Computed values

At the r2SCAN+rVV10 level, CsSrSbCl6 (P312) shows an electron effective mass in the ab plane of 1.5 m₀ and an electron effective mass along c of 1.1 m₀.
According to DFT-r2SCAN, SrHf(AsO4)2 (P-3) has a valence-band hole effective mass within the ab plane of 3.6 m₀ and a m_h* (∥ c) of 6.6 m₀.
According to DFT-PBEsol, MgZnSe2 (R-3m) has a lowest optical-branch frequency at the BZ center (negative for an imaginary mode) of 56.94 cm^-1.
According to r2SCAN+rVV10, NiSn8 (P-62m) has a formation energy from the elements of 0.07 eV/atom.
According to DFT-HSE06, C8H20Cl4N2Pb (P21/c) has a calculated direct gap E_g^dir of 3.89 eV, a calculated E_g (with SOC) of 3.05 eV and a calculated minimum direct band gap with spin-orbit coupling of 3.05 eV.
According to DFT-r2SCAN, HfRh4Zn2Ge (P4/mmm) has a reflectivity at 450 nm of 50 %, a reflectivity at 550 nm of 53 %, a reflectivity at 633 nm of 47 % and a reflectivity at 650 nm of 47 %.
At the DFT-r2SCAN level, Cd5Zn2S6Se (R3m) (under uniaxial strain of -2% in the [0001] direction) shows a volume of 24.0 Å3/atom.
According to DFT-r2SCAN, Sr2ScO4 (I4/mmm) has a reflectivity at 450 nm of 4 %, a reflectivity at 550 nm of 7 %, a reflectivity at 633 nm of 27 % and a reflectivity at 650 nm of 26 %.
At the r2SCAN+U level, SrCaNi(PO4)2 (P-1) shows a formation energy from the elements of -2.81 eV/atom.
According to r2SCAN+rVV10, C16H32Cl2Ga2N2O2 (P-1) has an electric field gradient (EFG) V_zz at chlorine nuclei of 11.3 ×10²¹ V/m², a η_Q(Cl) of 0.15, an abs(C_Q) for Cl of 22.4 MHz and a highest nuclear quadrupole resonance frequency of chlorine of 11.2 MHz.
According to r2SCAN+rVV10, K3LuAs2 (Ibam) has an As 4s-band center vs. VBM (occupied states) of -9.18 eV, a number of 4p electrons per arsenic atom in filled states of 4.4 and an As 4p-band center vs. VBM (occupied states) of -1.02 eV.
At the DFT-r2SCAN level, MgPt3B (R-3m) shows an interband imaginary permittivity ε″ at 0.5 eV of 53, an interband imaginary permittivity ε″ at 0.75 eV of 35, an interband imaginary permittivity ε″ at 1 eV of 24, an interband imaginary permittivity ε″ at 1.25 eV of 22, an interband imaginary permittivity ε″ at 1.5 eV of 22 and an interband imaginary permittivity ε″ at 2 eV of 20.
At the r2SCAN+U and HSE06 level, MgCoF6 (R-3) shows an electronic dielectric constant of 2.62, an ionic dielectric constant of 2.69, a refraction index of 1.62, an optical birefringence of 0.012, a sub-gap reflectivity R of 0.056 and an electronic polarizability volume of 7.49 Å³ per formula unit.
According to r2SCAN+rVV10, RuTe2(100) (Pa-3) with a BaTiO3(100) (P4mm) overlayer has a work of separation (WoS) of 0.486 J m-2, a closest atomic contact across the interface of 2.90 Å and an interface dipole of 0.252 eV.
At the rVV10 level, Al2S3 (C2/m) (remark: without LO-TO splitting) shows an ω_max(Γ) of 520 cm^-1.
At the DFT-r2SCAN level, LaMg5Ga3 (Cmcm) shows a mean Bader effective charge Q_B of La of 1.50 e, a mean Bader effective charge Q_B of Mg of 1.42 e and a mean Bader effective charge Q_B of Ga of -2.86 e.